Calculated properties

Task: estimate the DFT (PBEsol) result for a (10-10) slab of BaPdAg2In4 [R-3m] (6.7 Å thick film).
Answer: work function Φ 3.75 eV

Q: What does MACE-MPA-0 (machine-learned potential) give for Ag2CdGeSeTe3 [Cm] (remark: without LO-TO splitting)?
A: The ω_max(Γ) is 201 cm⁻¹.

Q: What does DFT (r2SCAN) give for BaInAlF6 [P3m1]?
A: The ε_s is 21.8.

Task: estimate the DFT (r2SCAN) result for alpha-BaHf(PO4)2.
Answer: bulk modulus K 63 GPa

Task: estimate the HSE06 + SOC result for CuAu-ordered In0.5Ga0.5P.
Answer: n_i(900 K) 4.5e+14 cm^-3

Q: What does DFT (r2SCAN) give for a (10-11) slab of Ni [P6_3/mmc] (terminated by a half-occupied layer of Ni over Ni and Ni)?
A: The isotropic surface stress f (tensile positive) is 1.8 N/m.

Task: estimate the DFT (r2SCAN) result for TbPtGe [Pnma].
Answer: shear modulus of elasticity 59.9 GPa, modulus of elasticity 156 GPa, Poisson's ratio 0.30, density 12.1 g/cc, bulk modulus B 130 GPa and elastic anisotropy (universal index) 0.28

Q: What does TM give for Y2Cu2Ga [Cmmm]?
A: The density of states N(E) averaged over approximately E_F ± 0.2 eV is 0.693 states/eV per atom.

Q: What does WC give for Ti2Rh [I4/mmm]?
A: The density of states N(E) averaged over approximately E_F ± 0.2 eV is 0.502 states/eV per atom and the average electron speed at the Fermi level is 3.907 10⁵ m/s.

Task: estimate the HSE06 + SOC result for electron carriers in ZnInAlF6 [Imma].
Answer: Seebeck coefficient S at T = 600 K and doping concentration 1e+18 cm⁻³ -703 uV/K, Seebeck coefficient S at T = 600 K and doping concentration 1e+19 cm⁻³ -505 uV/K, Seebeck coefficient S at T = 600 K and doping concentration 1e+20 cm⁻³ -310 uV/K and Seebeck coefficient S at T = 600 K and doping concentration 1e+21 cm⁻³ -133 uV/K

Task: estimate the hybrid DFT (HSE06) result for the (010) surface of PbSnSSe [Cm] (6.3 Å film).
Answer: calculated E_g (direct) 1.229 eV

Q: What does DFT (r2SCAN) give for WRuPd [Cmcm]?
A: The electric field gradient V_zz at W is -9.93 ×10²¹ V/m², the EFG asymmetry (W) is 0.93, the electric field gradient V_zz at Ru is -2.75 ×10²¹ V/m², the EFG asymmetry (Ru) is 0.89, the absolute value of the nuclear quadrupole coupling constant of ruthenium is 30.6 MHz and the maximum ruthenium nuclear quadrupole resonance (NQR) frequency is 8.24 MHz.

Task: estimate the DFT (r2SCAN) result for BiRuS [P213].
Answer: calculated band gap 0.00 eV

Task: estimate the DFT (PBEsol) result for half-Heusler LiZnAs [F-43m] (at 6 GPa) (remark: doubtful).
Answer: ε_s 15.2
Experiment gives LiZnAs (zincblende, F-43m) at ambient pressure a static permittivity of 10.

Task: estimate the r2SCAN+rVV10 result for CsSc17Hf8Se28S14 [C2/m].
Answer: formation energy per atom -1.87 eV/atom

Task: estimate the r2SCAN with HSE06 band edges result for a N-site vacancy in Ca4(CN2)N2 [Pnma] (4c site (0.5, 0.25, 0.62), most favorable growth conditions for this defect) (remark: further charges may be stable).
Answer: defect formation energy with E_F halfway between the VBM and CBM 0.80 eV